First-principles data

compound & symmetry & system & method & result \\
\hline
Sc2ZrTiP4 & P2/m & - & DFT-r2SCAN & small-sphere absorption in water over the 400–700 nm range 14 μm²/μm³; small-sphere absorption in water over the 700–1350 nm range 10 μm²/μm³ \\
CuAsN$_{2}$ & I$\bar{4}$2d, no. 122 & - & DFT-HSE06 & electron band mass 0.24 m_e \\
RuAsTe & P21/c & (010) surface, ending in As over Te, from the bulk band edges & DFT-r2SCAN & E$_{vac}$ − E$_{CBM}$ 4.3 eV \\
CaCu3Ga2Sb2O12 & Pn-3 & - & r2SCAN + SOC & orbital magnetic moment of copper with spins along the a axis 0.043 μ_B \\